Simulation summary

rVV10 predicts that MnSeF [P3m1] has a density of states within about 0.2 eV of the Fermi level of 0.375 states/eV per atom, a mean Fermi velocity of 2.817 10⁵ m/s, a spin polarisation near the Fermi level of 99.74 %, a shear modulus (Hill average) of 9.90 GPa, a Young's modulus (Hill average) of 27.27 GPa and an elastic constant C11 of 83.84 GPa.

r2SCAN gives Hf1 Mn1 Zn4 [F-43m] a formation energy of -0.1 eV per atom.

r2SCAN gives Au2 Ba8 Pt1 Rh1 [P2/m] an electrons per atom (filled shells, Ba 5p) of 6.0, a band centre from the Fermi level (filled shells, Ba 5p) of -14.32 eV, an electrons per atom (filled shells, Rh 4d) of 9.1, a band centre from the Fermi level (filled shells, Rh 4d) of -1.78 eV, an electrons per atom (filled shells, Pt 5d) of 9.5 and a band centre from the Fermi level (filled shells, Pt 5d) of -2.98 eV.

r2SCAN predicts that the amorphous SiO$_{2}$/largely crystalline HfO$_{2}$ stack with an Sr–Zr oxide layer, 50% Sr and 50% Zr (remark: a learned potential made the glass) has a threshold shift of -0.602 V, an added thickness of 2.548 Å and an energy per cation from its crystalline oxide of -0.470 eV.